Simulation summary

tetragonal platinum monosulfide, Li interstitial defect (Li(i)), growth conditions giving the lowest defect formation energy / r²SCAN with HSE06 band edges / ΔEf(q = +1) with the Fermi energy at the VBM -0.34 eV / ΔEf(q = 0) with the Fermi energy at the VBM 1.30 eV
bismuth diselenide in C2/m, O replacing Se (OSe), most favourable growth environment for this defect, position 4i, (x, y, z) = (0.35, 0, 0.39) / r²SCAN+rVV10 with HSE06 band edges / ΔEf(q = 0) with the Fermi energy at the VBM 0.69 eV
ordered In0.875Ga0.125P in F-43m, C replacing P (CP), 16e site at (0.88, 0.88, 0.88), most favorable growth conditions for the defect / r²SCAN+rVV10 with HSE06 band edges / ΔEf(q = 0) with the Fermi energy at the VBM 2.90 eV / ΔEf(q = -1) with the Fermi energy at the VBM 2.95 eV
lead uranate in Pbcm, Pb vacancy (VPb), growth conditions giving the lowest defect formation energy / r²SCAN with HSE06 band edges (remark: further charges may be stable) / ΔEf(q = +2) with the Fermi energy at the VBM 2.81 eV / ΔEf(q = +1) with the Fermi energy at the VBM 3.25 eV / ΔEf(q = 0) with the Fermi energy at the VBM 3.19 eV / ΔEf(q = -2) with the Fermi energy at the VBM 4.01 eV
Ga4SnSb2Se in I-42m, N replacing Se (NSe), growth conditions giving the lowest defect formation energy / r²SCAN+rVV10 with HSE06 band edges / ΔEf(q = 0) with the Fermi energy at the VBM 2.04 eV / ΔEf(q = -1) with the Fermi energy at the VBM 2.06 eV
AgCuZnSnTe4 in I-4, Cr replacing Sn (CrSn), growth conditions giving the lowest defect formation energy / r²SCAN+rVV10 with HSE06 band edges / ΔEf(q = 0) with the Fermi energy at the VBM 1.22 eV / ΔEf(q = -1) with the Fermi energy at the VBM 1.64 eV / ΔEf(q = -2) with the Fermi energy at the VBM 2.52 eV
TlVO(SO4)2 in P212121, O vacancy (Vac(O)), 4a (0.05, 0.59, 0.36), allowed μi giving the lowest defect ΔHf / r²SCAN with HSE06 band edges (remark: further charges may be stable) / ΔEf(q = +2) with the Fermi energy at the VBM -2.20 eV / ΔEf(q = +1) with the Fermi energy at the VBM -0.56 eV / ΔEf(q = 0) with the Fermi energy at the VBM 1.81 eV
tin(IV) sulfide in R-3m, Sn vacancy (VSn), 6c site (0, 0, 0.44), most favorable growth conditions for this defect / r²SCAN+rVV10 with HSE06 band edges / ΔEf(q = -4) with the Fermi energy at the VBM 10.42 eV
DyPdBi in F-43m, Pd vacancy, in the growth that favours it most / r²SCAN with HSE06 band edges / ΔEf(q = 0) with the Fermi energy at the VBM 0.47 eV
Cu2Al2Se3S in C2, vanadium replacing Cu, growth conditions giving the lowest defect formation energy / r²SCAN with HSE06 band edges / ΔEf(q = +2) with the Fermi energy at the VBM 0.07 eV / ΔEf(q = +1) with the Fermi energy at the VBM 0.36 eV / ΔEf(q = 0) with the Fermi energy at the VBM 2.12 eV / ΔEf(q = -1) with the Fermi energy at the VBM 4.58 eV / ΔEf(q = -2) with the Fermi energy at the VBM 7.55 eV / ΔEf(q = -3) with the Fermi energy at the VBM 10.21 eV
thortveitite-type indium disilicate, In-on-Si antisite (InSi), growth conditions giving the lowest defect formation energy / r²SCAN with HSE06 band edges / ΔEf(q = +1) with the Fermi energy at the VBM 3.72 eV / ΔEf(q = 0) with the Fermi energy at the VBM 4.04 eV / ΔEf(q = -1) with the Fermi energy at the VBM 5.50 eV
bismuth oxyselenide in C2/c, F replacing Se (FSe), growth conditions giving the lowest defect formation energy / r²SCAN+rVV10 with HSE06 band edges / ΔEf(q = +1) with the Fermi energy at the VBM -0.83 eV / ΔEf(q = 0) with the Fermi energy at the VBM 0.77 eV